{"formula": "Ba3HfMn2O9", "sg": "P-3m1, No. 164", "case": "+4.5% shear strain between [0001] and [11-20]", "xc": "PBEsol+U", "net magnetization [μB/atom]": 0.00}